Simulation summary

When SrRu2SiGe (I4mm) is calculated with HSE06, the unit cell volume is 186.9 Å³ and the number of formula units Z is 2. We ran r2SCAN on La₃Nb₂Ge₂ (P4/mmm) and found that its volume of the unit cell (7 atoms) is 182.4 Å³. We ran r2SCAN on Sc3Ti4WN8 (Cm) and found that its volume of the unit cell (Z = 2) is 324.8 Å³. We ran r2SCAN+rVV10 on ScBr₃ (R-3c) and found that its cell volume V (hexagonal axes) is 676.8 Å³ and its number of formula units Z is 6. We ran PBE on AgAl (P-6m2) and found that its cell volume (2 atoms) is 33.84 Å³ and its volume per atom is 16.92 Å³. We ran r2SCAN+rVV10 on BeHI (P2₁2₁2₁) and found that its cell volume V (12 atoms) is 227.3 Å³ and its volume per atom is 18.94 Å³. When ordered Na₂InP₀.₅Sb₀.₅ (Amm2) is calculated with optB88-vdW, the unit-cell volume (16 atoms) is 429.2 Å³. When In2Ga3P4Sb (R3m) is calculated with PET-MAD-S 1.6 (machine-learned potential), the cell volume V (hexagonal axes) is 723.2 Å³ and the number of atoms in the cell is 30. We ran LDA on LiTi3Te6 (P-31m) and found that its cell volume V is 238.9 Å³ and its number of formula units Z is 1. When LaIr₂GeSi (I4mm) is calculated with vdW-DF3-opt2, the unit cell volume is 180.6 Å³ and the number of atoms in the cell is 10. When Cs2CdCl4 (I4/mmm) is calculated with LDA, the volume of the unit cell (Z = 2) is 430.6 Å³ and the volume per atom is 30.76 Å³. When Sn2O3 (C2/m) is calculated with r2SCAN+rVV10, the unit-cell volume (20 atoms) is 312.8 Å³. When YAlHfN₂ (C2/m) is calculated with r2SCAN+D3(BJ), the unit cell volume is 276.7 Å³ and the number of atoms in the cell is 20. When MnP-type MnAs (Pnma) is calculated with PET-OMat-S (machine-learned potential) (remark: not the ground state), the unit-cell volume (8 atoms) is 113.2 Å³. When C₂ZnN₂Se₂ (P2₁/c) is calculated with r2SCAN+D3(BJ)-ATM, the cell volume (14 atoms) is 272.9 Å³ and the volume per atom is 19.49 Å³. We ran HSE06 on AlPO4 (P21) and found that its cell volume is 191.9 Å³ and its number of atoms in the cell is 12.